Compound, Symmetry, Theory, Result
orthorhombic WZrSi2, Imm2, r²SCAN+D3(BJ)-ATM+SOC, volume of the conventional unit cell (8 atoms) 131.0 Å³; volume per atom 16.37 Å³
K3SbTe3, P213, r²SCAN+rVV10, unit cell volume (Z = 4) 1096 Å³; volume per atom 39.15 Å³
trigonal InBPSb, P3m1, PET-OMat-S (machine-learned potential), unit cell volume (12 atoms) 248.3 Å³
ZrP2S6, Fdd2, PBEsol, unit cell volume 1978 Å³; number of atoms in the cell 72
monoclinic Ti2VSn2S10, C2/m, r²SCAN+D3(BJ), cell volume 617.5 Å³; number of atoms in the cell 30; volume per atom 20.58 Å³
tetragonal Au5Ag, P4/mmm, SOGGA, unit cell volume (Z = 1) 99.85 Å³
tetragonal zinc antimonate (ZnSb2O6), P42/mnm, HSE06, volume of the unit cell (Z = 2) 203.6 Å³
LaCo2SiB, I4mm, r²SCAN, unit-cell volume (10 atoms) 148.6 Å³
LaNiRuGe2, I-4m2, HSE06, unit cell volume 178.8 Å³; number of formula units Z 2
tetragonal TiRhCu, I4mm, r²SCAN, volume of the unit cell 82.51 Å³; number of formula units Z 2; volume per atom 13.75 Å³
LaNi2Si2, I4/mmm, PBE, unit cell volume (Z = 2) 164.5 Å³
monoclinic AlGaO2, Cc, vdW-DF2, unit-cell volume 259.7 Å³; number of formula units Z 4; volume per atom 16.23 Å³
C15 ScNi2, -, LDA, unit-cell volume (Z = 8) 304.8 Å³; volume per atom 12.70 Å³
orthorhombic Mg2GeS4, Pnma, r²SCAN, conventional cell volume 576.8 Å³; number of formula units Z 4
GeBi2Te4, R-3m, GFN1-xTB (tight binding), conventional cell volume (hexagonal axes) 590.7 Å³; number of formula units Z 3
rock-salt mercuric sulfide, Fm-3m, HSE06, unit cell volume (8 atoms) 167.1 Å³
NbTaB2, Pmc21, SG4, volume of the conventional unit cell 89.40 Å³; number of atoms in the cell 8; volume per atom 11.18 Å³
orthorhombic Rb2YF5, Pnma, r²SCAN, unit cell volume 569.6 Å³; number of formula units Z 4
rhombohedral K2BrI, R-3m, PBEsol, volume of the unit cell (hexagonal axes) 463.6 Å³; number of formula units Z 3
tetragonal CdIn2SnAs4, I-42m, HSE06+D3, cell volume V 435.7 Å³; number of atoms in the cell 16
orthorhombic Au2Ga, Cmc21, r²SCAN, unit cell volume 412.6 Å³; number of formula units Z 8
Ba2CdRuO6, Fm-3m, r²SCAN, volume of the unit cell (Z = 4) 572.8 Å³
Ge4RuCo4Ni, P4/mmm, PET-OMat-S (machine-learned potential), unit cell volume (10 atoms) 124.4 Å³; volume per atom 12.44 Å³
cubic Ba2RhZrO6, Fm-3m, r²SCAN, cell volume (Z = 4) 548.4 Å³; volume per atom 13.71 Å³